crystal, space group, functional, result
LaTiSb3, "Pbcm, #57", r2SCAN+rVV10, ρ × λ (worst axis) 123 ×10⁻¹⁶ Ω m²
Ba6NiAgAu2, R3, r2SCAN meta-GGA, ρ × λ (worst axis) 51.1 ×10⁻¹⁶ Ω m²
Sc5Zn2Ga5, "Immm, #71", r2SCAN meta-GGA, ρ × λ (worst axis) 33.3 ×10⁻¹⁶ Ω m²
Ca2MgAgN, "P4/mmm, #123", r2SCAN meta-GGA, ρ × λ (worst axis) 27.4 ×10⁻¹⁶ Ω m²
InZrS2, "R3m, #160", r2SCAN meta-GGA, ρ × λ (worst axis) 83.9 ×10⁻¹⁶ Ω m²
Ru2MoSi, "P4/mmm, #123", r2SCAN meta-GGA, ρ × λ (worst axis) 19.2 ×10⁻¹⁶ Ω m²
TaWSi, "Pnma, #62", r2SCAN meta-GGA, ρ × λ (worst axis) 17.0 ×10⁻¹⁶ Ω m²
MoCrCo, "Imma, #74", r2SCAN meta-GGA, ρ × λ (worst axis) 15.7 ×10⁻¹⁶ Ω m²
La4RhGe3, "Pmm2, #25", r2SCAN meta-GGA, ρ × λ (worst axis) 58.5 ×10⁻¹⁶ Ω m²; transport spin polarization -10 %
La4PtZn3, "P4/mmm, #123", r2SCAN meta-GGA, ρ × λ (worst axis) 26.2 ×10⁻¹⁶ Ω m²
LaZn3Ga3, P21/m, r2SCAN meta-GGA, ρ × λ (worst axis) 30.9 ×10⁻¹⁶ Ω m²
MgPt2Al5, Immm, r2SCAN meta-GGA, ρ × λ (worst axis) 17.3 ×10⁻¹⁶ Ω m²
Sc4ZrCo5, P4/mmm, r2SCAN meta-GGA, ρ × λ (worst axis) 20.1 ×10⁻¹⁶ Ω m²; transport spin polarization 47 %
Zr3Zn2, "P42/mnm, #136", r2SCAN meta-GGA, ρ × λ (worst axis) 28.0 ×10⁻¹⁶ Ω m²; transport spin polarization -5 %
Mg2Ag3Zn, Cmmm, r2SCAN meta-GGA, ρ × λ (worst axis) 14.1 ×10⁻¹⁶ Ω m²
Nb2CuZn, "P4/mmm, #123", r2SCAN meta-GGA, ρ × λ (worst axis) 17.7 ×10⁻¹⁶ Ω m²
Sr5Zn4In, "P4/mmm, #123", r2SCAN meta-GGA, ρ × λ (worst axis) 22.3 ×10⁻¹⁶ Ω m²
Co6NiAs4, "P-6m2, #187", r2SCAN meta-GGA, ρ × λ (worst axis) 30.2 ×10⁻¹⁶ Ω m²; transport spin polarization 22 %
NaCu3F6, Cmmm, r2SCAN+U, ρ × λ (worst axis) 71.9 ×10⁻¹⁶ Ω m²; transport spin polarization -100 %
La2Cu3AuAs4, "P-4m2, #115", r2SCAN meta-GGA, ρ × λ (worst axis) 213 ×10⁻¹⁶ Ω m²
Ba2Pt5Au5, "Pmmm, #47", r2SCAN meta-GGA, ρ × λ (worst axis) 26.4 ×10⁻¹⁶ Ω m²
Nb3V8W, "P3m1, #156", r2SCAN meta-GGA, ρ × λ (worst axis) 32.3 ×10⁻¹⁶ Ω m²
ZrPd12Sn3, P4/mmm, r2SCAN meta-GGA, ρ × λ (worst axis) 43.5 ×10⁻¹⁶ Ω m²
NiAs-type ScTe, P63/mmc, r2SCAN+rVV10, ρ × λ (worst axis) 26.2 ×10⁻¹⁶ Ω m²